{"formula": "tetragonal CoPtPdNi", "sg": "I-4m2", "xc": "DFT (r2SCAN)", "remark": "doubtful: the cell isn't fully relaxed", "V/N [A^3/atom]": 13}
{"formula": "monoclinic Ba2NbO(PO4)2F", "sg": "P21", "xc": "DFT (r2SCAN)", "V/N [A^3/atom]": 15}
{"formula": "tetragonal AlGaSb2", "sg": "P-4m2", "xc": "DFT (PBEsol)", "V/N [A^3/atom]": 29}
{"formula": "CaRuC", "sg": "P4/nmm", "xc": "DFT (r2SCAN)", "V/N [A^3/atom]": 19}
{"formula": "orthorhombic Ca3Ag3P", "sg": "Cmcm", "xc": "DFT (r2SCAN)", "V/N [A^3/atom]": 25}
{"formula": "tetragonal La10Se19", "sg": "P42/n", "xc": "r2SCAN+rVV10", "V/N [A^3/atom]": 26}
{"formula": "monoclinic Y6RhSe3S2", "sg": "C2/m", "xc": "DFT (r2SCAN)", "V/N [A^3/atom]": 23}
{"formula": "C2N2", "sg": "Pbca", "xc": "r2SCAN+rVV10", "V/N [A^3/atom]": 16}
{"formula": "monoclinic MnAt2", "sg": "C2/m", "xc": "r2SCAN+D3(BJ)", "V/N [A^3/atom]": 36}
{"formula": "hexagonal BaNdZn3GaO7", "sg": "P63mc", "xc": "DFT (r2SCAN)", "V/N [A^3/atom]": 14}
{"formula": "SrMgAg2In2", "sg": "P-3m1", "xc": "DFT (r2SCAN)", "V/N [A^3/atom]": 25}
{"formula": "monoclinic Ag3Co3MnO8", "sg": "P2/m", "xc": "r2SCAN+U+rVV10", "V/N [A^3/atom]": 11}